Simulation summary

Within DFT (r2SCAN), Sr12Pd5In (Immm) is found to have a net magnetic moment of 1.22 μB/formula unit.